Computed values

PET-MAD-S 1.6 (machine-learned potential) predicts that SnZn4Se5 (I-4m2, No. 119) has a unit cell volume of 504.4 Å³ and a number of formula units Z of 2.